P-3m1 PdTe2(0001) on P-3m1 MgI2(0001); r²SCAN+rVV10 with HSE06 band edges (remark: this method failed a lab check: a barrier's change between two metals on one substrate); n-type Schottky barrier: 1.99 eV; p-type Schottky barrier: 2.15 eV
Ni3B on O-terminated diamond(001); r²SCAN with HSE06 band edges (remark: this method failed its lab check); n-type Schottky barrier: 3.04 eV; p-type Schottky barrier: 2.26 eV
rhombohedral nickel subsulfide (011̄2)/orthorhombic V₂MoO₈(010); r²SCAN+rVV10 with HSE06 band edges (remark: this method failed a lab check: a barrier's change between two metals on one substrate); n-type Schottky barrier: -0.06 eV; p-type Schottky barrier: 2.01 eV
Pm-3m YPt3(111) on Fm-3m SrCl2(111); r²SCAN+rVV10 with HSE06 band edges (remark: this method failed a lab check: a barrier's change between two metals on one substrate); n-type Schottky barrier: 2.41 eV; p-type Schottky barrier: 4.23 eV
monolayer SnSe on Rh(110); r²SCAN+rVV10 with HSE06 band edges (remark: the sheet didn't stay whole; this method failed a lab check: a barrier's change between two contacts, against spectra); n-type Schottky barrier: 0.647 eV; p-type Schottky barrier: 0.899 eV
LaZn₅ deposited on SiGe(001); r²SCAN with HSE06 band edges (remark: this method failed its lab check); n-type Schottky barrier: 0.48 eV; p-type Schottky barrier: 0.56 eV
1L gallium(II) sulfide on a Cu₃Au(111) electrode; r²SCAN+rVV10 with HSE06 band edges (remark: this method failed a lab check: a barrier's change between two contacts, against spectra); n-type Schottky barrier: 0.577 eV; p-type Schottky barrier: 2.70 eV
interface between zirconium(0001) and calcium fluoride (111) (fluorite type); r²SCAN+rVV10 with HSE06 band edges; n-type Schottky barrier: 2.63 eV
cubic tetrairon nitride (111)/hexagonal tungsten disulfide (0001); r²SCAN+rVV10 with HSE06 band edges (remark: this method failed a lab check: a barrier's change between two metals on one substrate); n-type Schottky barrier: 0.55 eV; p-type Schottky barrier: 0.95 eV
Zr₂Pd deposited on gallium nitride (0001); r²SCAN with HSE06 band edges (remark: this method failed its lab check); n-type Schottky barrier: 1.24 eV; p-type Schottky barrier: 1.91 eV
Hf₂Cu deposited on AlGaSb₂(001); r²SCAN with HSE06 band edges (remark: this method failed its lab check); n-type Schottky barrier: 0.28 eV; p-type Schottky barrier: 0.56 eV
TaB2 on GaSb(110); r²SCAN with HSE06 band edges (remark: this method failed a lab check: a barrier's change between two contacts on one III–V crystal; this method failed a lab check: a barrier's change between two nitrides or other such compounds on Si or Ge); n-type Schottky barrier: 0.20 eV; p-type Schottky barrier: 0.34 eV
bcc tantalum(100)/cubic sodium bromide (100); r²SCAN+rVV10 with HSE06 band edges (remark: this method failed a lab check: a barrier's change between two metals on one substrate); n-type Schottky barrier: 0.82 eV; p-type Schottky barrier: 4.51 eV
tetragonal pentavanadium trisilicide (100)/tetragonal Ag₂BaGeS₄(001); r²SCAN+rVV10 with HSE06 band edges (remark: this method failed a lab check: a barrier's change between two metals on one substrate); n-type Schottky barrier: 0.823 eV; p-type Schottky barrier: 0.804 eV
titanium disilicide (021) (Cmcm)/fluorite calcium fluoride (111); r²SCAN+rVV10 with HSE06 band edges (remark: this method failed a lab check: a barrier's change between two metals on one substrate); n-type Schottky barrier: 3.71 eV; p-type Schottky barrier: 5.78 eV
interface between rhenium(0001) and lithium niobate (112̄0) (lithium niobate type); r²SCAN+rVV10 with HSE06 band edges; n-type Schottky barrier: 1.24 eV